First-principles data

1. K₂PdBr₄ (P4/mmm): SCAN unit cell volume 233.9 Å³, number of atoms in the cell 7, volume per atom 33.41 Å³
2. TaP (Fm-3m): GGA-PBEsol unit cell volume 126.2 Å³, number of atoms in the cell 8
3. full-Heusler Co₂MnSi: MACE-MPA-0 (a learned potential that was trained on PBE), at its own relaxed structure and not DFT's unit cell volume 176.2 Å³, number of atoms in the cell 16
4. NaReCl₆ (R-3): GGA-PBEsol (remark: doubtful: two programs disagree under PBEsol) unit cell volume (hexagonal axes) 645.2 Å³, number of formula units Z 3
5. Al₆C₃O₂ (R-3m): GGA-PBE cell volume V (hexagonal axes, Z = 3) 388.3 Å³, volume per atom 11.77 Å³
6. RbNaReH₉ (Pnma): r2SCAN meta-GGA unit cell volume (Z = 4) 528.0 Å³, volume per atom 11.00 Å³
7. CdInGaTe₄ (I-4): GGA-PBEsol volume of the conventional unit cell (Z = 2) 457.0 Å³, volume per atom 32.64 Å³
8. NaNbO₂ (R3m): GGA-PBEsol conventional cell volume (hexagonal axes) 130.9 Å³, number of atoms in the cell 12, volume per atom 10.91 Å³
9. Zr₃Al₃C₅ (R3m): r2SCAN meta-GGA volume of the conventional unit cell (hexagonal axes, 33 atoms) 404.2 Å³
10. KSi₂N₃ (Cmc2₁): r2SCAN meta-GGA unit cell volume (24 atoms) 268.3 Å³
11. NpSi2 (I41/amd): r2SCAN meta-GGA volume of the unit cell (12 atoms) 227.8 Å³, volume per atom 18.98 Å³
12. LaAlO₃ (C2/c): r2SCANh unit cell volume 574.4 Å³, number of atoms in the cell 40, volume per atom 14.36 Å³
13. AlB2-type TaB₂ (P6/mmm): GGA-PBE conventional cell volume 27.70 Å³, number of atoms in the cell 3
14. HgZnSSe (P3m1): PET-OMAD-S+D3(BJ) (machine-learned potential) volume of the unit cell 92.04 Å³, number of formula units Z 1
15. Cd₂HgSTe₂ (Imm2): GGA-PBEsol cell volume V 370.0 Å³, number of formula units Z 2
16. Zr₄S₅Te₃ (Pm): r2SCAN+D3(BJ) unit cell volume 314.5 Å³, number of formula units Z 1
17. BeBPO₄F₂ (Fdd2): r2SCAN0 volume of the unit cell 803.5 Å³, number of atoms in the cell 72
18. HgCdSe₂ (P3m1): MS2 unit cell volume (4 atoms) 116.0 Å³
19. Sr₂MoCrO₆ (P-1): PBE+U unit cell volume (Z = 1) 125.3 Å³
20. MoAs (P-6m2): r2SCAN meta-GGA cell volume V 32.29 Å³, number of formula units Z 1
21. CsCaTaO₄ (P2₁/m): r2SCAN meta-GGA cell volume V (Z = 2) 224.8 Å³
22. Cu₂Sn₃ (P-3m1): PBEsol+D3(BJ) cell volume V (5 atoms) 98.27 Å³
23. Nb₂CoAl₄ (Cm): r2SCAN meta-GGA volume of the conventional unit cell 215.5 Å³, number of formula units Z 2
24. Sc₂S₂Se (Immm): PBE0 conventional cell volume 228.0 Å³, number of formula units Z 2